{"compound": "La5Cu2Ge", "space_group": "I4/mcm", "method": "r2SCAN", "quadrupole coupling size (Ge) [MHz]": 26.7, "highest NQR line (Ge) [MHz]": 4.45}
{"compound": "MgZr2N", "space_group": "R3m", "system": "neutral Mg vacancy, 28-atom cell", "method": "PBEsol", "density of states within about 0.4 eV of the Fermi level [states/eV per atom]": 0.712}
{"compound": "Ge1 Mn6 Zn1", "space_group": "P6̄m2", "method": "r2SCAN", "volume [Å³/atom]": 14.6}
{"compound": "copper gallium sulfide (CuGaS₂)", "space_group": "Pmn2₁", "method": "r2SCAN", "bulk modulus [GPa]": 78, "measured": "CuGaS2 (chalcopyrite, I-42d): bulk modulus 96 GPa"}
{"compound": "NbP", "space_group": "I41md", "system": "at 600 K", "method": "r2SCAN", "median free path (heat carriers) [nm]": 64, "median speed (heat carriers) [km/s]": 3.9, "median lifetime (heat carriers) [ps]": 14}
{"compound": "Si1 Te3", "space_group": "P4/mmm", "method": "r²SCAN+SOC", "remark": "doubtful", "density of states within about 0.2 eV of the Fermi level [states/eV per atom]": 0.463}
{"compound": "Li3Mg4Cu", "space_group": "P4/mmm", "method": "r2SCAN", "states at the Fermi level per eV per atom of its element (Cu 3d)": 0.050}
{"compound": "Ag2CdGeS4", "space_group": "I-42m", "method": "r²SCAN shifted to the HSE06 gap", "refractive index at 589 nm (across c)": 2.62, "refractive index at 589 nm (along c)": 2.87}